{"compound": "Ta₂Sc", "space_group": "Fd3̄m, No. 227", "method": "r2SCAN", "unit cell volume [Å³]": 493.0, "number of formula units Z": 8}
{"compound": "WK₃S₄", "space_group": "I4̄3m, No. 217", "method": "PET-MAD-S 1.6 (machine-learned potential)", "cell volume (Z = 2) [Å³]": 462.0}